Simulation summary

Calculations on HfWTe8 (P422) with MACE-MPA-0 (machine-learned potential) yield a unit-cell volume (10 atoms) of 300.7 Å³ and a volume per atom of 30.07 Å³.

With r²SCAN+U+rVV10, we obtain for RbLiVCl$_6$ (P312, trigonal) a unit-cell volume (9 atoms) of 246.7 Å³.